Calculated properties

| Crystal | Symmetry | Case | Method | Result |
|---|---|---|---|---|
| tetragonal intermetallic Ba<sub>3</sub>Cu | P4/mmm | - | DFT-r2SCAN | worst-axis resistivity scaling figure of merit ρ<sub>0</sub> × λ 44.6 ×10⁻¹⁶ Ω m²; spin polarization of the current 15 % |
| rhombohedral RbYS<sub>2</sub> (rubidium yttrium sulfide) | R-3m | native S interstitial | DFT-HSE06 | (2+/0) defect level above the top of the valence band 0.47 eV; (2+/0) defect level below the bottom of the conduction band 2.79 eV; (0/2−) defect level above the top of the valence band 3.13 eV; (0/2−) defect level below the bottom of the conduction band 0.14 eV |
| tetragonal EuAgF<sub>4</sub> (europium silver fluoride) | I4<sub>1</sub>/amd | - | DFT-r2SCAN | density 6.33 g cm⁻³; energy above the lowest-energy combination of other phases -2 meV per atom; cohesive energy 4.47 eV per atom |
| CaSnN2 | R-3m | (10-14) surface | DFT-r2SCAN | surface energy γ 0.91 J/m^2 |